Simulation summary

Calculations on ZrSi2CGe2 (space group P3m1) with PET-OMat-S (machine-learned potential) yield a conventional cell volume of 100.8 Å³ and a number of formula units Z of 1.
Calculations on MnP-type nickel germanide with r2SCAN yield a conventional cell volume (Z = 4) of 106.2 Å³.
With rev-vdW-DF2, we obtain for HfAs2 (space group Pnma) a conventional cell volume (Z = 4) of 225.1 Å³.
Calculations on MoSe3 (molybdenum triselenide) (space group P2) with r²SCAN+rVV10 yield a conventional cell volume (Z = 18) of 1731 Å³.
Calculations on B2 WMo with EAM (force field) yield a conventional cell volume of 31.80 Å³, a number of formula units Z of 1 and a volume per atom of 15.90 Å³.
With SevenNet-0+D3(BJ) (machine-learned potential), we obtain for LaYAl2O6 (space group P4/mmm) a conventional cell volume of 104.5 Å³, a number of atoms in the cell of 10 and a volume per atom of 10.45 Å³.
Calculations on V2O5 (vanadium pentoxide) (space group I4/m) with r²SCAN+D4 yield a conventional cell volume (Z = 16) of 1869 Å³.
Calculations on Sc5Rh4Ir (space group P4/mmm) with r2SCAN yield a conventional cell volume (10 atoms) of 165.4 Å³ and a volume per atom of 16.54 Å³.
Calculations on VPd12Ag3 (space group P4/mmm) with r2SCAN yield a conventional cell volume (Z = 1) of 243.4 Å³.
Calculations on Y3In3ZrTe8 (space group R-3m) with PBEsol yield a conventional cell volume (hexagonal axes, 45 atoms) of 1472 Å³.
Calculations on NaAgGa2S4 (space group I-4) with PBEsol+D3 yield a conventional cell volume of 343.0 Å³, a number of atoms in the cell of 16 and a volume per atom of 21.44 Å³.
With PET-OMat-S (machine-learned potential), we obtain for YScInN3 (space group Cm) a conventional cell volume (Z = 4) of 315.6 Å³.
Calculations on SrCu2O2 (space group I4_1/amd) with HSE06 yield a conventional cell volume (Z = 4) of 298.6 Å³.
Calculations on CaIr2Ga5 (space group Immm) with r2SCAN yield a conventional cell volume (16 atoms) of 286.7 Å³.
Calculations on Lu2O3 (lutetium oxide) (space group P-3m1) with PBEsol yield a conventional cell volume of 60.86 Å³, a number of atoms in the cell of 5 and a volume per atom of 12.17 Å³.
With MACE-MPA-0 (machine-learned potential), we obtain for ScFeCo2C (space group P4/mmm) a conventional cell volume of 55.27 Å³, a number of formula units Z of 1 and a volume per atom of 11.05 Å³.
With r2SCAN, we obtain for RbCa5Nb6O19 (space group Pmc2_1) a conventional cell volume (Z = 2) of 823.4 Å³ and a volume per atom of 13.28 Å³.
Calculations on Ga2NP (space group P3m1) with PBEsol yield a conventional cell volume (Z = 2) of 123.8 Å³.
With r2SCAN, we obtain for Nb6PtSn (space group Pm-3) a conventional cell volume (Z = 1) of 143.4 Å³ and a volume per atom of 17.93 Å³.
With Stillinger-Weber (force field), we obtain for Cd2STe (space group R3m) a conventional cell volume (hexagonal axes, 12 atoms) of 349.5 Å³ and a volume per atom of 29.13 Å³.
Calculations on α-VIr (space group Cmmm) with PET-OMat-S (machine-learned potential) yield a conventional cell volume of 110.7 Å³ and a number of formula units Z of 4.
With r²SCAN+rVV10, we obtain for Cs3CdI5 (space group I4/mcm) a conventional cell volume of 1687 Å³ and a number of atoms in the cell of 36.
Calculations on NiFe (space group P-6m2) with MACE-MPA-0 (machine-learned potential) yield a conventional cell volume (Z = 1) of 22.81 Å³.
With WC, we obtain for GaAl3As2PSb (space group Pm) a conventional cell volume (8 atoms) of 190.1 Å³.
Calculations on Sr2Ce2O5 (space group Cmcm) with r²SCANh yield a conventional cell volume (36 atoms) of 610.6 Å³ and a volume per atom of 16.96 Å³.
With PBEsol, we obtain for Sc2AsSb (space group R-3m) a conventional cell volume (hexagonal axes) of 264.9 Å³ and a number of atoms in the cell of 12.
With PET-OMat-S (machine-learned potential), we obtain for RuNiGe2 (space group P4/mmm) a conventional cell volume (Z = 1) of 54.18 Å³.
Calculations on InGaPAs (space group R3m) with rev-vdW-DF2 yield a conventional cell volume (hexagonal axes) of 592.9 Å³ and a number of formula units Z of 6.
Calculations on In3N2 (space group R-3m) with rVV10 yield a conventional cell volume (hexagonal axes) of 244.5 Å³ and a number of atoms in the cell of 15.
Calculations on BaLaCuNiO5 (space group P4/mmm) with r2SCAN yield a conventional cell volume (18 atoms) of 233.8 Å³.
Calculations on LaCuV2O7Cl (space group P4/mmm) with r2SCAN yield a conventional cell volume (12 atoms) of 154.7 Å³.
With PBE+U, we obtain for Ti2Mn6AgO13 (space group R-3) a conventional cell volume (hexagonal axes, 66 atoms) of 772.2 Å³.